DFT results

PET-OMat-S (machine-learned potential) predicts that BeZn2S2Se (P3m1) has a conventional cell volume (Z = 1) of 116.2 Å³ and a volume per atom of 19.36 Å³. SG4 gives Cu2CdGeTeSSe2 (Cm) a conventional cell volume (Z = 2) of 366.6 Å³. LDA gives ordered CsSnCl2.5I0.5 (Amm2) a conventional cell volume (20 atoms) of 679.2 Å³. PBEsol gives PdAl2 (Fm-3m) a conventional cell volume (12 atoms) of 204.1 Å³. MACE-MPA-0 (machine-learned potential) predicts that UPtSn (F-43m) has a conventional cell volume (Z = 4) of 297.5 Å³ and a volume per atom of 24.80 Å³. PBEsol gives Co2NiAl3 (P4/mmm) a conventional cell volume (6 atoms) of 68.51 Å³. HSEsol predicts that HfNb4 (C2/m) has a conventional cell volume (10 atoms) of 182.8 Å³. PBEsol gives Ru7Rh3 (P-6m2) a conventional cell volume of 134.0 Å³, a number of atoms in the cell of 10 and a volume per atom of 13.40 Å³. PBEsol predicts that hafnium diselenide (Pbca) has a conventional cell volume of 524.3 Å³ and a number of formula units Z of 8. AM05 predicts that Ru2TiSi (Fm-3m) has a conventional cell volume of 208.3 Å³, a number of atoms in the cell of 16 and a volume per atom of 13.02 Å³. r²SCAN+U predicts that elpasolite Rb2NaCrF6 has a conventional cell volume (Z = 4) of 592.0 Å³ and a volume per atom of 14.80 Å³. PBE predicts that V3OS (Cmcm) has a conventional cell volume of 223.0 Å³ and a number of formula units Z of 4. MACE-MPA-0 (machine-learned potential) predicts that BiSbTe3 (Cc) has a conventional cell volume (Z = 4) of 711.4 Å³. PBEsol gives SrRh2Sb2 (P4/nmm) a conventional cell volume (10 atoms) of 216.0 Å³. HSE06 predicts that RuPtCu2Al2 (Fmm2) has a conventional cell volume of 336.8 Å³ and a number of atoms in the cell of 24. B3PW91 gives BaCdBiH (P4/nmm) a conventional cell volume (8 atoms) of 214.1 Å³. r²SCAN predicts that LaMnZn11 (C2/m) has a conventional cell volume of 412.9 Å³ and a number of atoms in the cell of 26. r²SCAN predicts that NbAuAl2 (P4/mmm) has a conventional cell volume of 65.24 Å³, a number of formula units Z of 1 and a volume per atom of 16.31 Å³. EAM (force field) gives Cu (Fd-3m) a conventional cell volume of 294.8 Å³ and a number of atoms in the cell of 24. LDA gives ScBN2 (P-6m2) (remark: doubtful: it relaxed to a cell whose proportions differ from the given one's by over 8%) a conventional cell volume (Z = 1) of 50.19 Å³ and a volume per atom of 12.55 Å³. LDA gives hafnium monosilicide (Cmcm) a conventional cell volume of 130.4 Å³ and a number of formula units Z of 4. r²SCAN-L gives Rh7Sn (Fm-3m) a conventional cell volume (Z = 4) of 470.0 Å³. HSE06 gives KScTe2 (P6_3/mmc) a conventional cell volume (Z = 2) of 261.1 Å³. PBEsol gives In6Bi2SbTe2Se (Cm) a conventional cell volume of 678.8 Å³ and a number of formula units Z of 2.